Ba3FeSb2O6 [P-3m1] was studied in vdW-DF (remark: not the ground state), where its total magnetic moment equals 3.91 μB/formula unit. Within r2SCAN, LiRh [Pm-3m] (remark: the magnetic order is undecided) is found to have a total magnetic moment of 0.4 μB/formula unit. Within r2SCAN, Li2VO3 [C2/m] is found to have a total magnetic moment of 0.00 μB/formula unit. Yb<sub>2</sub>NiCu [Amm2] was studied in r2SCAN, where its total magnetic moment equals 0.00 μB/formula unit. Within HSE06, LiFeI4 [I-4] (remark: not the ground state) is found to have a total magnetic moment of 5.00 μB/formula unit. InPCl<sub>8</sub> [I-4] was studied in r²SCAN+rVV10, where its total magnetic moment equals 0.00 μB/formula unit. GdYO<sub>4</sub> [Cm] was studied in PBEsol (remark: another spin order may be lower), where its total magnetic moment equals 7.00 μB/formula unit. Cu2GaMnSe4 [Fmm2] was studied in SOGGA11 (remark: another spin order may be lower), where its total magnetic moment equals 4.0 μB/formula unit. VFeTiO<sub>5</sub> [Cm] was studied in HSE06, where its total magnetic moment equals 0.00 μB/formula unit. Within r2SCAN, RbCoBr<sub>3</sub> [P6<sub>3</sub>/mmc] is found to have a total magnetic moment of 0.00 μB/formula unit. Within r2SCAN, MnNiGa [P4/nmm] is found to have a total magnetic moment of 0.00 μB/formula unit. Within r²SCAN+U, CrVMoO<sub>7</sub> [P-1] is found to have a total magnetic moment of 0.00 μB/formula unit.